Simulation summary

gallium nitride (GaN) (R3m) was studied in Tersoff (force field), where its cell volume V (hexagonal axes) equals 341.4 Å³, its number of atoms in the cell equals 30 and its volume per atom equals 11.38 Å³. intermetallic Nb18Ga11Bi (C2) was studied in r2SCAN, where its cell volume V equals 1027 Å³ and its number of formula units Z equals 2. rock-salt lutetium monosulfide was studied in r2SCAN, where its unit cell volume (8 atoms) equals 154.0 Å³. the zinc mercury telluride ZnHg5Te6 (P31m) was studied in MACE-MPA-0+D3(BJ) (machine-learned potential), where its volume of the conventional unit cell equals 408.2 Å³ and its number of atoms in the cell equals 12. Ge2SSe (R3m) was studied in LDA, where its unit cell volume (hexagonal axes) equals 241.2 Å³ and its number of formula units Z equals 3. intermetallic BaPt3Ni2 (P6/mmm) was studied in PBEsol, where its cell volume equals 102.2 Å³ and its number of formula units Z equals 1. ZrMoC2 (R-3m) was studied in optB88-vdW, where its volume of the unit cell (hexagonal axes) equals 138.7 Å³ and its number of atoms in the cell equals 12. Within rev-vdW-DF2, Bi2MgI2 (R-3m) is found to have a volume of the conventional unit cell (hexagonal axes, 15 atoms) of 559.7 Å³ and a volume per atom of 37.31 Å³. Within r2SCAN, the magnesium hafnium nitride MgHf3N4 (I4/mmm) (remark: doubtful) is found to have a unit cell volume (16 atoms) of 178.8 Å³. intermetallic YIrGa5 (P4/mmm) was studied in HSE06, where its conventional cell volume equals 127.3 Å³, its number of formula units Z equals 1 and its volume per atom equals 18.19 Å³. Within MS2, Sr2AgMg (P4/mmm) is found to have a volume of the unit cell of 131.0 Å³, a number of atoms in the cell of 4 and a volume per atom of 32.75 Å³. Within PBE+U, the lithium iron oxide Li3FeO3 (Pnma) is found to have a volume of the unit cell of 287.0 Å³ and a number of formula units Z of 4. intermetallic NiCu7 (Fm-3m) was studied in HSE06, where its cell volume equals 375.1 Å³ and its number of formula units Z equals 4. Cd3ZnSe2Te2 (P3m1) was studied in Stillinger-Weber (force field), where its volume of the unit cell equals 234.7 Å³ and its number of formula units Z equals 1. intermetallic LaZn3 (Pm-3m) was studied in rev-vdW-DF2, where its cell volume equals 87.70 Å³ and its number of formula units Z equals 1. Within r2SCAN, the gold niobium telluride Au3NbTe4 (Ima2) is found to have a volume of the conventional unit cell (Z = 4) of 906.9 Å³ and a volume per atom of 28.34 Å³.